First-principles data

Sc7CI12 in R3; r²SCAN+rVV10; ratio of bulk to shear moduli (K/G): 1.34; longitudinal elastic wave velocity (v_l): 2.97 km s⁻¹; shear sound velocity: 1.82 km s⁻¹; average speed of sound: 2.01 km s⁻¹; Debye characteristic temperature: 190 K; minimum lattice thermal conductivity: 0.37 W m⁻¹ K⁻¹
NiCr(PO4)2 in P21/m; r²SCAN+U; ratio of bulk to shear moduli (K/G): 0.98; longitudinal elastic wave velocity (v_l): 5.96 km s⁻¹; shear sound velocity: 3.92 km s⁻¹; average speed of sound: 4.30 km s⁻¹; Debye characteristic temperature: 576 K; minimum lattice thermal conductivity: 1.6 W m⁻¹ K⁻¹
gratonite Pb₉As₄S₁₅; r²SCAN+rVV10; ratio of bulk to shear moduli (K/G): 2.10; longitudinal elastic wave velocity (v_l): 3.06 km s⁻¹; shear sound velocity: 1.65 km s⁻¹; average speed of sound: 1.84 km s⁻¹; Debye characteristic temperature: 186 K; minimum lattice thermal conductivity: 0.41 W m⁻¹ K⁻¹
wurtzite-derived Zn₂PN₃; r2SCAN; ratio of bulk to shear moduli (K/G): 1.87; longitudinal elastic wave velocity (v_l): 7.88 km s⁻¹; shear sound velocity: 4.40 km s⁻¹; average speed of sound: 4.90 km s⁻¹; Debye characteristic temperature: 667 K; minimum lattice thermal conductivity: 1.9 W m⁻¹ K⁻¹
C₈H₁₃NO₂ in #4; r²SCAN+rVV10; ratio of bulk to shear moduli (K/G): 2.00; longitudinal elastic wave velocity (v_l): 3.77 km s⁻¹; shear sound velocity: 2.07 km s⁻¹; average speed of sound: 2.30 km s⁻¹; Debye characteristic temperature: 340 K; minimum lattice thermal conductivity: 1.1 W m⁻¹ K⁻¹
ordered Y₃GeTe₁.₅S₀.₅ in #12; r²SCAN+rVV10 (remark: metallic, and in good metals electrons carry most of the heat); ratio of bulk to shear moduli (K/G): 1.55; longitudinal elastic wave velocity (v_l): 4.83 km s⁻¹; shear sound velocity: 2.84 km s⁻¹; average speed of sound: 3.15 km s⁻¹; Debye characteristic temperature: 315 K; minimum lattice thermal conductivity: 0.66 W m⁻¹ K⁻¹
La2AgGa3 in P3m1; r2SCAN (remark: metallic, and in good metals electrons carry most of the heat); ratio of bulk to shear moduli (K/G): 1.86; longitudinal elastic wave velocity (v_l): 4.06 km s⁻¹; shear sound velocity: 2.27 km s⁻¹; average speed of sound: 2.53 km s⁻¹; Debye characteristic temperature: 261 K; minimum lattice thermal conductivity: 0.57 W m⁻¹ K⁻¹
InSbTe2 in R-3m; r²SCAN+rVV10 (remark: metallic, and in good metals electrons carry most of the heat); ratio of bulk to shear moduli (K/G): 1.57; longitudinal elastic wave velocity (v_l): 3.36 km s⁻¹; shear sound velocity: 1.97 km s⁻¹; average speed of sound: 2.18 km s⁻¹; Debye characteristic temperature: 206 K; minimum lattice thermal conductivity: 0.41 W m⁻¹ K⁻¹